Calculated properties

Task: estimate the the RPA on formation and cohesion (on r2SCAN's orbitals) result for Ti8C2N3 (C2/m).
Answer: cohesive energy by the RPA 6.23 eV per atom

Task: estimate the r2SCAN meta-GGA result for Ba2Cu2O5 (Pna21).
Answer: vibrational free energy (50 K) 56 meV/atom, vibrational free energy (100 K) 53 meV/atom, vibrational free energy (200 K) 40 meV/atom, vibrational free energy (298 K) 18 meV/atom, vibrational free energy (600 K) -87 meV/atom and vibrational free energy (1000 K) -282 meV/atom

Task: estimate the r2SCAN+rVV10 result for nevskite (bismuth monoselenide).
Answer: electrons per atom (filled shells, Bi 6s) 1.9, band centre from the Fermi level (filled shells, Bi 6s) -11.08 eV, electrons per atom (filled shells, Bi 6p) 2.6, electrons per atom (filled shells, Se 4p) 4.5 and band centre from the Fermi level (filled shells, Se 4p) -3.39 eV

Task: estimate the r2SCAN+rVV10 result for trigonal Mn2PtTe6 (#162).
Answer: magnetic moment 0.72 μB/atom

Task: estimate the r2SCAN meta-GGA result for orthorhombic LaRuSn2 (#63).
Answer: states at Fermi level with spin-orbit coupling 0.51 per eV per atom

Task: estimate the HSE06 + SOC result for orthorhombic Ag2GeSiTe4 (#42).
Answer: undoped carriers of each sign (300 K) 1.8e+15 per cm³, undoped carriers of each sign (600 K) 3.1e+17 per cm³ and undoped carriers of each sign (900 K) 2.6e+18 per cm³

Q: What does r2SCAN meta-GGA give for the (101) tetragonal CaGa3Si surface (#107)?
A: The surface energy is 0.69 J/m2.

Q: What does r2SCAN+rVV10 give for Pnma SrCaSn(101) grown on Cmce Ta3I7(110)?
A: The work of separation is 0.75 J/m², the shortest distance across is 2.77 Å and the interface dipole is -1.51 eV.

Task: estimate the r2SCAN+rVV10 result for monoclinic La6AsTe3S2 (#12).
Answer: states at the Fermi level per eV per atom of its element (S 3p) 0.031

Q: What does r2SCAN+rVV10 give for Fm-3m NbN(100) on P63mc MgTe(10-10)?
A: The shortest distance across is 2.11 Å and the interface dipole is -1.31 eV.

Task: estimate the r2SCAN meta-GGA result for Ca3Cu2Zn2As4 (P-3m1) (at 300 K).
Answer: lattice thermal conductivity (a) 4.9 W/(m K), lattice thermal conductivity (b) 4.9 W/(m K) and lattice thermal conductivity (c) 2.1 W/(m K)

Q: What does GGA-PBEsol give for Ca3STe2 (I4/mmm)?
A: The static dielectric constant is 17.5.